Computed values

AlNbO4 (space group P2/c) by r2SCAN → mean electron mass 1.80 electron masses
tetragonal Hf₂Pt₂GaBi intermetallic (space group I4̄2d) by HSE06 → calculated band gap 1.10 eV
orthorhombic CoCuAl₂ intermetallic (space group Cmme) by PBEsol → density of states within about 0.2 eV of the Fermi level 0.115 states/eV per atom, shear modulus (Hill average) 93.89 GPa, Young's modulus (Hill average) 235.7 GPa, Poisson's ratio (Hill average) 0.255, longitudinal speed of sound in a polycrystal 6.873 km/s, transverse speed of sound in a polycrystal 3.942 km/s
tetragonal barium tin telluride Ba₃SnTe₄ (space group P4/mmm) by HSE06 → calculated band gap 1.38 eV
Fe4CoAl5 (space group P4/m) by r2SCAN → energy of formation -0.27 eV per atom
rhombohedral zinc manganese iron oxide ZnMn₃Fe₈O₁₆ (space group R3m) by r2SCAN+U → shear modulus 67.0 GPa, Young's modulus 178 GPa, Poisson ratio 0.33, density 5.02 g/cm³, hydrostatic bulk modulus 175 GPa, universal anisotropy index 0.52
MoP (space group P-6m2) by PET-MAD-S 1.6 (machine-learned potential) → lowest optical phonon at the zone centre (negative if imaginary) 341.8 cm⁻¹
orthorhombic scandium sulfide Sc₃S (space group Cmcm) by r2SCAN → states at the Fermi level per eV per atom of its element (Sc 3d) 0.81, states at the Fermi level per eV per atom of its element (S 3p) 0.028
monoclinic F₂IRbTl₂ (space group P2₁/m) by r2SCAN+rVV10 shifted to the HSE06 gap → refractive index at long wavelengths 2.04, electronic permittivity 4.15, refractive index at 589 nm 2.13, birefringence at long wavelengths 0.120, birefringence at 589 nm 0.158, Abbe number 14
BaCa14Mg (space group Amm2), (001) surface, ending in BaCa2Mg over 4 Ca by r2SCAN → work function 2.59 eV
morinite (NaCa₂Al₂(PO₄)₂(OH)F₄·2H₂O) by r2SCAN (remark: without LO-TO splitting) → top optical phonon 3478 cm⁻¹
monoclinic barium silver sulfide Ba₃Ag₂S₄ (space group C2/m) by r2SCAN+rVV10 → rms displacement along one axis at 0 K (Ag) 0.051 Å, rms displacement along one axis at 0 K (Ba) 0.040 Å, rms displacement along one axis at 0 K (S) 0.055 Å